Simulation summary

Au5In2 (C2/m)
functional: r²SCAN
ε_2^inter(3 eV): 6.0
ε_2^inter(5 eV): 4.5

ClHMg (#194), biaxially strained by +2.25% in the (11-20) plane, cell otherwise fixed
functional: GLLB-SC
hole effective mass m_h* harmonically averaged over directions: 1.125 m_0

Al4GaN2P3 (#119)
functional: HSE06
average volume per atom: 15.7 Å³/atom

Fe-Mn-Ga compound Fe2MnGa (#71)
functional: r²SCAN
elastic stiffness C44: 32.6 GPa
elastic stiffness C55: 82.1 GPa